Simulation summary

1. Ce2SO3 (Pn-3m): SevenNet-0 (machine-learned potential) volume of the conventional unit cell (12 atoms) 192.3 Å³, volume per atom 16.03 Å³